DFT results

formula, symmetry, functional, result
C22H30O4S2Si2, "P-1, No. 2", r2SCAN+rVV10, nearest-neighbour bond length d(H–C) 1.08 Å; dNN(C–C) 1.22 Å; nearest-neighbour bond length d(O–S) 1.45 Å; nearest-neighbour bond length d(Si–C) 1.85 Å
FrTa(PO4)2, "C2/m, No. 12", r2SCAN shifted to the HSE06 gap, optical absorption edge at 1 μm⁻¹ (direct transitions only) 5.28 eV; theoretical absorption onset relative to the band gap 0.21 eV; optical absorption edge at 10 μm⁻¹ (direct transitions only) 5.47 eV; absorption coefficient at 589 nm from direct transitions 0.00 per μm; η_max of an ideal 0.5 μm thick solar cell (direct transitions only) 0.0 %